Simulation summary

Y3C2Bi [P63/mmc] was studied in r2SCAN, where its ΔE_f equals -0.58 eV per atom. Ba2VSe3F2 [Pnma] was studied in r2SCAN, where its ΔE_f equals -2.50 eV per atom. Within PET-OMat-S (machine-learned potential), Mg4La2AuAg [Pm] is found to have a ΔE_f of -0.39 eV per atom. Within r2SCAN, Au4Ag3CdIn [P-1] (P-1 configuration, 67% heteroatomic pairs) is found to have a ΔE_f of -0.14 eV per atom. Within r2SCAN, Cu4O(SeO3)3 [P-1] is found to have a ΔE_f of -0.79 eV per atom. Rh2B [Pnnm] was studied in optB88-vdW, where its ΔE_f equals -0.24 eV per atom. Within r2SCAN+U, Cs2KMnF6 [I4/mmm] is found to have a ΔE_f of -3.02 eV per atom. Ta3VAu2 [P1] was studied in PET-MAD-S 1.6 (machine-learned potential), where its ΔE_f equals -0.07 eV per atom. Within r2SCAN, CrNbO4 (chromium orthoniobate) [I41md] is found to have a ΔE_f of -2.71 eV per atom. ZnMnTi2O6 [R3] was studied in r2SCAN+U, where its ΔE_f equals -2.75 eV per atom. SrRu2GeAs [I4mm] was studied in optB86b-vdW, where its ΔE_f equals -0.57 eV per atom. beta-manganese monoboride was studied in HSE06, where its ΔE_f equals -0.11 eV per atom. Experiment gives it a formation enthalpy of -75.3 kJ/mol (298 K). Ge2SnTe4 [C2/m] was studied in LDA (remark: doubtful: it includes the strain energy of another functional's geometry), where its ΔE_f equals -0.08 eV per atom. PtN2O7 [Pc] was studied in r2SCAN+rVV10, where its ΔE_f equals -0.31 eV per atom. Within r2SCAN, HfTaNb [I4mm] is found to have a ΔE_f of 0.07 eV per atom. Within PBEsol, MoRuNi2 [I-4m2] is found to have a ΔE_f of -0.04 eV per atom.